First-principles data

D023-Ga$_{3}$Zr by r²SCAN → volume 17.0 Å³/atom